With GGA-PBE, we obtain for TcO2 [I41/amd] a unit cell volume (12 atoms) of 152.0 Å³ and a volume per atom of 12.67 Å³.